{"formula": "BeS", "sg": "P-3m1", "xc": "LDA", "conventional cell volume [Å³]": 60.15, "number of atoms in the cell": 4}
{"formula": "tetragonal Ni9CuZn8TlTe2", "sg": "I-4m2, No. 119", "xc": "r²SCAN", "conventional cell volume [Å³]": 604.0, "number of formula units Z": 2}
{"formula": "CoNi2Ga", "sg": "P4/mmm", "xc": "PBEsol", "conventional cell volume (4 atoms) [Å³]": 44.07}
{"formula": "Zr4NbC5", "sg": "R-3m", "xc": "r²SCAN", "conventional cell volume (hexagonal axes) [Å³]": 380.1, "number of formula units Z": 3}
{"formula": "monoclinic Rh3Ni2", "sg": "C2/m, No. 12", "xc": "PBE", "conventional cell volume (10 atoms) [Å³]": 129.1}
{"formula": "tetragonal CoVAl", "sg": "I4mm, No. 107", "xc": "PBEsol", "conventional cell volume (6 atoms) [Å³]": 72.77, "volume per atom [Å³]": 12.13}
{"formula": "hexagonal WMoS4", "sg": "P-6m2, No. 187", "xc": "rev-vdW-DF2", "conventional cell volume [Å³]": 107.6, "number of formula units Z": 1}
{"formula": "monoclinic OsFeP4", "sg": "P2/m, No. 10", "xc": "PBEsol+U", "conventional cell volume [Å³]": 80.93, "number of atoms in the cell": 6}